Ba2Lu2O5 (Ima2) by DFT-r2SCAN → isochoric heat capacity (50 K) 55.8 J/(mol K), isochoric heat capacity (100 K) 111.6 J/(mol K), isochoric heat capacity (200 K) 169.2 J/(mol K), isochoric heat capacity (298 K) 193.5 J/(mol K), isochoric heat capacity (600 K) 215.1 J/(mol K), isochoric heat capacity (1000 K) 221.4 J/(mol K)
AlCdSbSe (R3m) by r2SCAN+rVV10 → isochoric heat capacity (50 K) 37.6 J/(mol K), isochoric heat capacity (100 K) 64.8 J/(mol K), isochoric heat capacity (200 K) 86.4 J/(mol K), isochoric heat capacity (298 K) 93.2 J/(mol K), isochoric heat capacity (600 K) 98.0 J/(mol K), isochoric heat capacity (1000 K) 99.2 J/(mol K)
ramsdellite TiO2 (Pnma) by DFT-r2SCAN → isochoric heat capacity (50 K) 5.1 J/(mol K), isochoric heat capacity (100 K) 18.0 J/(mol K), isochoric heat capacity (200 K) 41.7 J/(mol K), isochoric heat capacity (298 K) 54.9 J/(mol K), isochoric heat capacity (600 K) 68.4 J/(mol K), isochoric heat capacity (1000 K) 72.3 J/(mol K); vs measured: TiO2 (rutile, P42/mnm): heat capacity = 56.7 J/(mol K)
WGd<sub>2</sub>O<sub>6</sub> (P2/c) by DFT-r2SCAN → isochoric heat capacity (50 K) 31.5 J/(mol K), isochoric heat capacity (100 K) 76.5 J/(mol K), isochoric heat capacity (200 K) 139.5 J/(mol K), isochoric heat capacity (298 K) 172.8 J/(mol K), isochoric heat capacity (600 K) 208.8 J/(mol K), isochoric heat capacity (1000 K) 218.7 J/(mol K)
FeMoGe (F-43m) by DFT-r2SCAN → isochoric heat capacity (50 K) 9.0 J/(mol K), isochoric heat capacity (100 K) 33.9 J/(mol K), isochoric heat capacity (200 K) 59.1 J/(mol K), isochoric heat capacity (298 K) 66.9 J/(mol K), isochoric heat capacity (600 K) 72.9 J/(mol K), isochoric heat capacity (1000 K) 74.1 J/(mol K)
Sr2Zn2Sb2O (P63/mmc) by DFT-r2SCAN → isochoric heat capacity (50 K) 65.8 J/(mol K), isochoric heat capacity (100 K) 121.1 J/(mol K), isochoric heat capacity (200 K) 155.4 J/(mol K), isochoric heat capacity (298 K) 165.2 J/(mol K), isochoric heat capacity (600 K) 172.2 J/(mol K), isochoric heat capacity (1000 K) 173.6 J/(mol K)
barium nickel niobate (Ba<sub>3</sub>NiNb<sub>2</sub>O<sub>9</sub>) (P-3m1) by r2SCAN+U → isochoric heat capacity (50 K) 57 J/(mol K), isochoric heat capacity (100 K) 147 J/(mol K), isochoric heat capacity (200 K) 255 J/(mol K), isochoric heat capacity (298 K) 304 J/(mol K), isochoric heat capacity (600 K) 352 J/(mol K), isochoric heat capacity (1000 K) 366 J/(mol K)
NiTa2O6 (P321) by r2SCAN+U → isochoric heat capacity (50 K) 20.7 J/(mol K), isochoric heat capacity (100 K) 63.0 J/(mol K), isochoric heat capacity (200 K) 131.4 J/(mol K), isochoric heat capacity (298 K) 168.3 J/(mol K), isochoric heat capacity (600 K) 207.0 J/(mol K), isochoric heat capacity (1000 K) 217.8 J/(mol K)